Computed values

SnSi4 [C2] / PET-OMat-S (machine-learned potential) / cell volume 459.4 Å³ / number of formula units Z 4
Ni$_2$ScSi$_3$ [#139] / r²SCAN / cell volume 337.1 Å³ / number of formula units Z 4
Hg2SeTe [P-4m2] / Stillinger-Weber (force field) / conventional cell volume 123.3 Å³ / number of atoms in the cell 4 / volume per atom 30.84 Å³
In$_2$O$_5$P [#2] / r²SCAN / volume of the conventional unit cell 200.6 Å³ / number of atoms in the cell 16 / volume per atom 12.54 Å³
ZrAlN$_2$ [#164] / PBEsol / volume of the conventional unit cell 41.46 Å³ / number of atoms in the cell 4
ordered Sn$_{0.1}$Si$_{0.4}$Ge$_{0.5}$ [#160] / MACE-MPA-0 (machine-learned potential) / unit cell volume (hexagonal axes, 30 atoms) 693.4 Å³
FePbBr$_4$ [#12] / r²SCAN+rVV10 / unit cell volume (12 atoms) 362.2 Å³
Sc$_3$GaO$_6$ [#146] / r²SCAN / volume of the unit cell (hexagonal axes, 30 atoms) 337.3 Å³
Pt$_4$Ta$_4$SiGe$_3$ [#6] / HSE06 / cell volume (12 atoms) 188.1 Å³ / volume per atom 15.67 Å³
CaBaOS [#186] / PBEsol / cell volume V 200.9 Å³ / number of atoms in the cell 8 / volume per atom 25.12 Å³
1T-TiS$_2$ / rVV10 / unit-cell volume (Z = 1) 58.59 Å³
half-Heusler RhThSb / HSE06 / conventional cell volume 296.8 Å³ / number of formula units Z 4 / volume per atom 24.73 Å³